With HSE06, we obtain for Ba4CeS6 (space group R-3c) a theoretical least direct gap of 2.58 eV and a theoretical band gap with spin-orbit coupling of 2.46 eV.

Calculations on a two-layer V$_2$Te$_3$ slab with r²SCAN+rVV10 (remark: this method failed a lab check: work of separation) yield a work of separation of 0.312 J/m².

Calculations on Cr5Si3 (space group I4/mcm) with r2SCAN yield a mean phonon frequency (Cr) of 236 cm-1 and a mean phonon frequency (Si) of 343 cm-1.

Calculations on VMo$_2$S$_4$Te$_2$ (space group P3m1) (in the unit cell of WMo$_2$S$_4$Te$_2$) with HLE17 yield a density of states within about 0.2 eV of the Fermi level of 0.228 states/eV per atom, a spin polarisation near the Fermi level of 33.44 % and a largest spin moment on one atom of 1.604 μB.

Calculations on ordered In$_{0.25}$Ga$_{0.75}$As$_{0.5}$Sb$_{0.25}$P$_{0.25}$ (space group Pm) with HSE06 yield an energy of formation of -0.3 eV per atom.

Calculations on the (10$\bar{1}$) surface plane of tantalum triselenide (space group P2$_1$/m) with r²SCAN+rVV10 yield a work function of 5.2 eV.

With vdW-DF2, we obtain for ordered GeCdS$_{0.5}$Te$_{1.5}$ (space group P4/mmm) a density of states within about 0.2 eV of the Fermi level of 0.301 states/eV per atom.

Calculations on Mg$_2$RhPt$_3$Si$_4$ (space group P$\bar{4}$m2) with r2SCAN yield a states at Fermi level with spin-orbit coupling of 0.32 per eV per atom and a cohesive energy with spin-orbit coupling of 4.98 eV/atom.

Calculations on Na2Sr3P4 (space group P21/c) with derived from AMSET without the carriers' screening of phonons (r²SCAN's bands fitted to HSE06's, with spin-orbit coupling), and from the phonons' Boltzmann equation (r²SCAN+rVV10) yield a peak figure of merit with holes at 600 K for the lattice scaled from 300 K of 0.126.

Calculations on Sc3MnIn2 (space group P4/mmm) with r2SCAN (remark: doubtful) yield a lowest optical phonon at the zone centre (negative if imaginary) of 77.59 cm⁻¹.

Calculations on LuBiO$_3$ (space group R3c) (temp. 300 K) with r2SCAN yield a lattice thermal conductivity within one 100 nm grain (a) of 2.5 W/(m K), a lattice thermal conductivity within one 100 nm grain (b) of 2.5 W/(m K) and a lattice thermal conductivity within one 100 nm grain (c) of 2.3 W/(m K).

With r²SCAN+rVV10, we obtain for Mo-terminated MoB$_2$(0001) with a CuZn(110) overlayer a work of separation of 3.85 J/m², a work of adhesion (at most twice the metal's surface energy) of 3.23 J/m², a contact angle of 0 degrees and a spacing of 2.16 Å.